| Crystal | Space group | Case | Theory | Remark | Result | lab value |
|---|---|---|---|---|---|---|
| ZnIn2S4 | P63mc | sheet, 1 layer | rev-vdW-DF2 | - | cleavage energy 0.49 J/m2 | - |
| Al5P3S3 | Pmm2 | at a temperature of 300 K | r2SCAN | - | cubic forces at classical thermal displacements percent of harmonic 16; four phonon percent of heat carrying phonons scattering 11; tunnelling percent of conductivity 0.00 | - |
| Cu3MoO5(SO4) | Pnma | - | HSE06 | - | calculated least direct gap 3.59 eV | - |
| HfZr3Ru4 | R-3m | - | r2SCAN | - | states at the Fermi level 0.22 per eV per atom | - |
| Zr3VC2P2 | P-3m1 | - | PBEsol | - | density of states within about 0.4 eV of the Fermi level 0.427 states/eV per atom | - |
| Lu3Cu3Ga8 | Immm | - | r2SCAN | - | elastic constant (C11) 179 GPa; elastic constant (C12) 82.7 GPa; elastic constant (C13) 54.2 GPa; elastic constant (C22) 118 GPa; elastic constant (C23) 75.5 GPa; elastic constant (C33) 166 GPa | - |
| Ca2PdO4 | Pbam | vanadium at the Pd position | HSE06 | - | transition level above valence band (+1/0) 1.14 eV; transition level below conduction band (+1/0) 1.30 eV | - |
| Sc7Co2Te2 | Imm2 | - | r2SCAN | - | elastic constant (C11) 131 GPa; elastic constant (C12) 52.0 GPa; elastic constant (C13) 58.6 GPa; elastic constant (C22) 109 GPa; elastic constant (C23) 53.7 GPa; elastic constant (C33) 104 GPa | - |
| BaZnOS | Pca21 | - | r2SCAN | - | elastic constant (C44) 16.3 GPa; elastic constant (C55) 22.8 GPa; elastic constant (C66) 18.0 GPa | - |
| YMg2Ag4Zn | R-3m | - | r2SCAN | - | mean Bader basin volume (Y) 16.9 Å³; mean Bader basin volume (Mg) 6.9 Å³; mean Bader basin volume (Ag) 27.2 Å³; mean Bader basin volume (Zn) 15.2 Å³ | - |
| CoV2O4 | I41/amd | - | r2SCAN+U | - | density 4.99 g/cm³; energy above competing phases -51 meV/atom | CoV2O4 (Fd-3m): density = 4950 kg/m³ |
| Tl3Tm2ScTe6 | C2/m | - | HSE06 | 4f levels left out | calculated band gap 0.80 eV | - |
| Al8SbAs7(100) | F-43m | outermost layer a half-occupied layer of Al, subsurface SbAs3, from the bulk band edges | r2SCAN | - | surface ionization energy 5.32 eV | - |
| CuAlS2 | P-4m2 | Si_Al | r2SCAN with HSE06 band edges | - | unpaired electrons (charge +1) 0.00; unpaired electrons (charge 0) 1; unpaired electrons (charge -1) 0.00 | - |
| InSbTeSe2 | R3m | temperature: 300 | Boltzmann equation in r2SCAN+rVV10 | - | mean lattice thermal conductivity at 300 K by the Boltzmann equation in r2SCAN 1.08 W/(m K); lattice thermal conductivity in its worst direction at 300 K by the Boltzmann equation in r2SCAN 0.48 W/(m K); ratio of the best direction's lattice thermal conductivity to the worst's at 300 K by the Boltzmann equation in r2SCAN 2.91; mean width of the phonons, as a share of their frequency, at 300 K by the Boltzmann equation in r2SCAN 4.81 %; share of the lattice thermal conductivity that is tunnelling between modes at 300 K by the Boltzmann equation in r2SCAN 12.24 % | - |
| RbMg4P2As | P4/mmm | +2.4% uniaxial strain along [100] | PBEsol | without LO-TO splitting | highest zone-center phonon frequency 348 cm-1 | - |
| HgZn2SeTe2 | C222 | - | r2SCAN+SOC | doubtful: it includes the strain energy of another functional's geometry | formation energy -0.36 eV/atom | - |
| Fe21Al2B6 | Fm-3m | - | r2SCAN with spin–orbit coupling | - | orbital moments (spins along a, Al) 0.003 μB | - |
| MoO3 | I23 | temperature: 900, bands: hse06, carriers: electrons, doping: 19 | phonons at Γ and the response to a field (r2SCAN) | - | static permittivity, as AMSET was given it 14.5; polar phonon's effective energy 85 meV | - |
| Fe5Al3 | Im-3m | - | PBEsol+SOC | - | density of states within about 0.2 eV of the Fermi level 1.329 states/eV per atom; largest spin moment on one atom 2.402 μB; largest orbital moment on one atom, in size 0.057 μB | - |
| A15 Ta3Sn | - | -3.6% biaxial (001) strain at constant perpendicular cell length | HSE12s | - | density of states within about 0.2 eV of the Fermi level 0.798 states/eV per atom; energy relative to the unstrained cell 78.26 meV/atom; mean in-plane stress, positive in tension -20.27 GPa | - |
| Cs3IBr2 | P-3m1 | - | r2SCAN+rVV10 | - | hole mass (in the ab plane) 4.6 m_e | - |
| Fr2AuAs | Cmcm | - | r2SCAN+rVV10 | - | distance to the next valence band 0.98 eV | - |
| Mo3WS4Se4 | P1 | - | r2SCAN+D3(BJ) | - | mean distance from W to its 6 nearest neighbours 2.463 Å | - |